Computed values

Compound  Symmetry  Theory  Result
CaMgMnGa₂  P4/mmm, tetragonal  PBEsol  cell volume V (5 atoms) 102.0 Å³
Ba₂AgCuS₄  P4/mmm, tetragonal  PBEsol  unit cell volume (Z = 1) 193.3 Å³
ScRuNiIn  F4̄3m, cubic  HSE06  cell volume V (Z = 4) 251.2 Å³; volume per atom 15.70 Å³
K₂ThIBr₅  Cm, monoclinic  rVV10  cell volume V (Z = 2) 726.2 Å³
InTa₃S₆  P6̄2m, hexagonal  r2SCAN+rVV10  unit cell volume 218.2 Å³; number of formula units Z 1; volume per atom 21.82 Å³
Ce₂HfO₆  I4/mmm, tetragonal  MACE-MPA-0 (machine-learned potential)  volume of the conventional unit cell (Z = 2) 227.7 Å³
B3 aluminium phosphide  -  PET-OMAD-S (machine-learned potential)  volume of the conventional unit cell 163.7 Å³; number of formula units Z 4
Rb2Au2Hf2PN3  Fmm2  PET-OMAD-S (machine-learned potential)  volume of the unit cell (Z = 4) 985.0 Å³
ordered Ge₀.₁Si₀.₉  I4̄m2, tetragonal  PBEsol  unit-cell volume 406.0 Å³; number of atoms in the cell 20
Cs₂Cr₂Cl₅F  C2, monoclinic  r2SCAN+U+rVV10  volume of the conventional unit cell (40 atoms) 1044 Å³
Mg₂PtH₄  I4/mmm, tetragonal  r2SCANh  unit cell volume (14 atoms) 143.6 Å³
BaTi2GaO6  Cm  SevenNet-l3i5 (machine-learned potential)  unit-cell volume 238.1 Å³; number of atoms in the cell 20
InB₃N₄  Cm, monoclinic  OFR2  volume of the conventional unit cell 139.7 Å³; number of formula units Z 2
ScO2  I41/amd  HSE06  conventional cell volume 167.1 Å³; number of formula units Z 4
Y3Pd7Au2  P4/mmm  r2SCAN+rVV10  cell volume V (Z = 1) 208.0 Å³; volume per atom 17.33 Å³
double perovskite LiLa₂RuO₆  -  r2SCAN  cell volume V (Z = 2) 245.6 Å³
Pd₄AuCuSn₂  Pmmm, orthorhombic  HSE06  cell volume 129.7 Å³; number of formula units Z 1
MgZnGe2As4  I-4  r2SCAN+rVV10  cell volume 373.6 Å³; number of formula units Z 2
ordered CdGe₀.₅Si₀.₅O₃  R3, rhombohedral  PBEsol  unit cell volume (hexagonal axes, 30 atoms) 327.3 Å³
BiFe(BO₃)₂  R3̄, rhombohedral  r2SCAN+U  cell volume V (hexagonal axes) 325.5 Å³; number of formula units Z 3; volume per atom 10.85 Å³
CoO₈I₂  R3̄, rhombohedral  rev-vdW-DF2  unit cell volume (hexagonal axes) 475.7 Å³; number of formula units Z 3; volume per atom 14.41 Å³
MnFe2Ge  I4/mmm  PET-OMat-S (machine-learned potential)  unit cell volume (Z = 2) 91.64 Å³
Ta₅Co  P4/mmm, tetragonal  r2SCAN+rVV10  cell volume 99.25 Å³; number of atoms in the cell 6
AcGe₃  P6₃/mmc, hexagonal  r2SCAN  cell volume (8 atoms) 188.9 Å³
LaGaBi2  P6/mmm  r2SCAN+rVV10  unit-cell volume 701.3 Å³; number of formula units Z 6
SrIn4  I4/mmm  r2SCAN  cell volume (Z = 2) 291.9 Å³; volume per atom 29.19 Å³
Na₅Fe₆O₁₂  P1̄, triclinic  r2SCAN+U+rVV10  conventional cell volume (Z = 1) 250.7 Å³
ZrTi3O8  C222  PBE  volume of the conventional unit cell 298.1 Å³; number of formula units Z 2; volume per atom 12.42 Å³
Nb₃GaC  Cmcm, orthorhombic  r2SCAN  cell volume V (Z = 4) 297.6 Å³; volume per atom 14.88 Å³
wurtzite indium(III) nitride  P6₃mc, hexagonal  PET-OMat-S (machine-learned potential)  cell volume 64.35 Å³; number of atoms in the cell 4; volume per atom 16.09 Å³
Fe₅Co₂Pd₃  P4/mmm, tetragonal  EAM (force field)  volume of the unit cell 125.8 Å³; number of formula units Z 1
Hf2MnIr  Fm-3m  r2SCAN  volume of the conventional unit cell 263.5 Å³; number of formula units Z 4